Computed values

GdSc2InO6 in P-3m1 by PBE -> conventional cell volume (Z = 2) 248.6 Å³
InScO3 in C2/m by PBE -> volume of the conventional unit cell (Z = 4) 261.2 Å³
Cd4Mg2SeTe5 in Cm by LDA -> unit-cell volume 772.5 Å³, number of formula units Z 2
TiTaW4 in Cmmm by PET-OMAD-S (machine-learned potential) -> cell volume (Z = 2) 191.7 Å³
half-Heusler LiMgBi by r2SCAN -> unit cell volume 309.7 Å³, number of formula units Z 4
Ir4Cu5Al3 in P3m1 by r2SCAN -> unit-cell volume (12 atoms) 158.0 Å³
BiOF in R-3m by HSE06 -> unit cell volume (hexagonal axes) 281.2 Å³, number of atoms in the cell 18, volume per atom 15.62 Å³
WO3 in P4/nmm by PET-OMAD-S (machine-learned potential) -> volume of the unit cell 111.3 Å³, number of atoms in the cell 8, volume per atom 13.91 Å³
Lu2O2(SO4) in C2/c by r2SCAN+rVV10 -> cell volume (Z = 4) 398.5 Å³
Y5HfN6 in C2/m by r2SCAN -> volume of the conventional unit cell 336.0 Å³, number of formula units Z 2, volume per atom 14.00 Å³
Cu3Ni in Pm-3m by PBEsol -> unit-cell volume (4 atoms) 43.96 Å³, volume per atom 10.99 Å³
C14H20AgF12N2O2 in P2/c by LDA+U -> cell volume 872.9 Å³, number of formula units Z 2
C18H14O2S2 in P-1 by r2SCAN+D3(BJ) -> unit-cell volume 366.8 Å³, number of atoms in the cell 36
LiV6Cu7 in C2/m by r2SCAN -> unit cell volume 703.4 Å³, number of formula units Z 4, volume per atom 12.56 Å³
YAgS2 in C2 by PBEsol -> volume of the conventional unit cell 169.8 Å³, number of atoms in the cell 8, volume per atom 21.22 Å³
Nb3Pt5 in P4/mmm by PBEsol -> volume of the conventional unit cell (Z = 1) 125.3 Å³, volume per atom 15.66 Å³